Computed values

crystal  space group  system  theory  remark  result  measured
orthorhombic Zn<sub>4</sub>NiZr  Pmma, no. 51  -  r2SCAN  -  R(450 nm) 53 %; R(550 nm) 51 %; R(633 nm) 53 %; R(650 nm) 54 %  -
BaAgSi2P3  P21/m  -  r2SCAN  -  m<sub>h</sub>* (harmonic average over directions) 0.486 m_0  -
rhombohedral Sn<sub>3</sub>Si<sub>5</sub>  R3m, no. 160  -  rev-vdW-DF2  -  Debye characteristic temperature from elastic data 353.9 K  -
monoclinic PaPr<sub>2</sub>Rb<sub>2</sub>Se<sub>6</sub>  C2/m, no. 12  -  r2SCAN+rVV10 shifted to the HSE06 gap  -  refractive index n for 589 nm light polarised normal to (001) 2.14; index of refraction along b at a wavelength of 589 nm 2.55; index of refraction for a-polarized light (589 nm) 2.56  -
triclinic AgPSe<sub>4</sub>  P-1, no. 2  -  r2SCAN+rVV10  -  mean atoms-in-molecules (AIM) charge on Ag 0.42 e; mean atoms-in-molecules (AIM) charge on P 0.54 e; mean atoms-in-molecules (AIM) charge on Se -0.24 e  -
CdS<sub>0.636</sub>Se<sub>0.364</sub>  P6<sub>3</sub>mc, no. 186  randomly mixed alloy  HSE06  -  computed band-gap energy 1.9 eV  -
monoclinic C<sub>12</sub>H<sub>12</sub>I<sub>2</sub>N<sub>2</sub>Zn  C2/c, no. 15  -  r2SCAN+rVV10 shifted to the HSE06 gap  -  static refractive index n(0) 1.87; electronic dielectric constant 3.50; refractive index n (λ = 589 nm) 1.94; Δn(λ → ∞) 0.265; birefringence Δn at 589 nm 0.329; Abbe number (ν<sub>d</sub>) 16  -
Y6Mg23Si  Fm-3m  -  r2SCAN  -  interband contribution to ε<sub>2</sub> at 3 eV 7.6; interband contribution to ε<sub>2</sub> at 5 eV 2.7  -
orthorhombic HgLiCsS<sub>2</sub>  Cmme, no. 67  missing mercury atom (VHg), growth conditions giving the lowest defect formation energy  r2SCAN+rVV10 with HSE06 band edges  -  energy of formation for net charge +1 with the electron chemical potential at the VBM 0.09 eV; energy of formation for net charge 0 with the electron chemical potential at the VBM 0.69 eV; energy of formation for net charge -2 with the electron chemical potential at the VBM 3.90 eV  -
orthorhombic Al<sub>2</sub>Ac<sub>2</sub>Ge  Cmcm, no. 63  -  r2SCAN  -  magnetic moment 0.0 μB per atom  -
amorphous Hf75Sr19Al6 oxynitride with 28% N  -  -  r2SCAN+rVV10  a learned potential made the glass; this method failed its lab check; its conductivities tend to be low  Allen–Feldman κ at 100 K 0.373 W m-1 K-1; Allen–Feldman κ at 150 K 0.494 W m-1 K-1; Allen–Feldman κ at 200 K 0.586 W m-1 K-1; Allen–Feldman κ at 250 K 0.653 W m-1 K-1; Allen–Feldman κ at 400 K 0.763 W m-1 K-1; Allen–Feldman κ at 500 K 0.797 W m-1 K-1  -
Ti2AlC MAX phase  P63/mmc  -  PBE0  -  c<sub>33</sub> 304 GPa; c<sub>44</sub> 124 GPa; c<sub>66</sub> 121 GPa  -
triclinic FrBrCl<sub>3</sub>  P1, no. 1  -  r2SCAN+rVV10  -  hole effective mass at 6° from the normal to the bc plane 1.7 m_0; hole mass m<sub>h</sub> at 5° off the b-axis 8.4 m_0  -
tetragonal BeGeP<sub>2</sub>  I-42d, no. 122  CB electrons  HSE06+SOC  -  maximum S²σ/τ at 300 K 8.5 ×10¹⁰ W/(m K² s); maximum S²σ/τ at 600 K 32 ×10¹⁰ W/(m K² s); maximum S²σ/τ at 900 K 66 ×10¹⁰ W/(m K² s)  -
CoNi2Sn4  C2/m  (001) surface, 10.0 Å film  HSEsol+SOC  doubtful: it includes the strain energy of another functional's geometry  E<sub>surf</sub> 1.0 J m⁻²  -
InAl3P2Sb2  Cm  -2% biaxial strain in the (001) plane  HSE06  -  computed direct gap E<sub>g</sub>,dir 1.626 eV; strain energy 7.861 meV/atom; average in-plane normal stress (+ tensile, − compressive) -2.486 GPa  -
cubic Cr<sub>4</sub>MnCaSe<sub>8</sub>  F-43m, no. 216  uniaxial strain ε = +0.5% along [111]  r2SCAN+rVV10  -  maximum spin magnetic moment on a single atom 4.473 μB  -
Mg2Sn3O8  C2/m  -  r2SCAN  -  bulk elastic modulus 128 GPa  -
orthorhombic AlGa<sub>2</sub>B<sub>2</sub>N<sub>5</sub>  Imm2, no. 44  [010]–[001] shear strain: +5.4%  mBJ  -  threshold energy for strong absorption (10 per micrometer) 5.382 eV; 589 nm reflectivity 13.17 %; refractive index n (λ = 589 nm) 2.139; optical constant k at λ = 589 nm 0.000; refractive index n (λ = 193 nm) 2.603; optical constant k at λ = 193 nm 0.364  -
BiIrTe  P213  -  r2SCAN  -  gravimetric heat capacity at constant volume (298 K) 0.136 J/g·K  -
a-Ge<sub>37</sub>Te<sub>18.9</sub>Se<sub>44.1</sub>  -  -  HSE06  a learned potential made the glass  computed gap without tail states 1.740 eV  -
tetragonal RhTa  P4/mmm, no. 123  -  PBEsol  -  mean atomic volume 15 Å³ per atom  -
tetragonal Al<sub>2</sub>Cu<sub>4</sub>Ba  I4/mcm, no. 140  -  r2SCAN  -  mean atoms-in-molecules (AIM) charge on Ba 1.14 e; mean atoms-in-molecules (AIM) charge on Cu -0.80 e; mean atoms-in-molecules (AIM) charge on Al 1.02 e  -
rhombohedral Rh<sub>3</sub>Ta  R-3m, no. 166  -  r2SCAN  -  computed band-gap energy 0.0 eV  -
TiNiIr  P63/mmc  -  r2SCAN  -  average Bader volume of Ti 8.7 Å³; average Bader volume of Ni 12.1 Å³; average Bader volume of Ir 18.8 Å³  -
C10H8N2O4S  P-1  -  r2SCAN+rVV10  -  electron density-of-states effective mass 5.1 m_0; effective density of states for electrons at T = 300 K 2.9e+20 cm⁻³; ΔE to next CB 0.38 eV; hole effective mass m<sub>p</sub>* 5.0 m_0; hole DOS effective mass 5.5 m_0; effective DOS N<sub>v</sub> (T = 300 K) 3.3e+20 cm⁻³  -
monoclinic Sn<sub>4</sub>Y<sub>3</sub>Ca<sub>2</sub>  P2<sub>1</sub>/c, no. 14  -  r2SCAN  -  per-atom electron population of the occupied Y(4d) states 2.0; mean energy of the filled yttrium 4d states measured from the Fermi level -2.11 eV; per-atom electron population of the occupied Sn(5s) states 1.4; mean energy of the filled tin 5s states measured from the Fermi level -7.48 eV; per-atom electron population of the occupied Sn(5p) states 3.4; mean energy of the filled tin 5p states measured from the Fermi level -2.10 eV  -
monoclinic YCF<sub>7</sub>  P2<sub>1</sub>/c, no. 14  -  r2SCAN+rVV10  -  E<sub>form</sub> -3.1 eV/atom  -
tetragonal ZnPd<sub>3</sub>  I4/mmm, no. 139  -  LDA  -  DOS within ~0.2 eV of E<sub>F</sub> 0.840 states/eV per atom; average Fermi velocity 2.743 10⁵ m/s  -
tetragonal Mo<sub>3</sub>Si  I-42m, no. 121  -  r2SCAN  -  magnetic moment 0.0 μB per atom  -
A-site-ordered perovskite Mn<sub>4</sub>Cu<sub>3</sub>YO<sub>12</sub>  -  -  r2SCAN  -  modulus of rigidity 115 GPa; Young's modulus 295 GPa  -
antipolar orthorhombic ZrO<sub>2</sub>  -  calculated at 300 K  r2SCAN  -  κ<sub>ph</sub> ∥ a 9.7 W m-1 K-1; LTC along the b-axis 9.1 W m-1 K-1; lattice thermal conductivity along the c axis 7.5 W m-1 K-1  ZrO2 (phase not stated): thermal conductivity = 2 W/(m K) (typical value), thermal conductivity = 2.1 W/(m K) (ceramic, 298 K)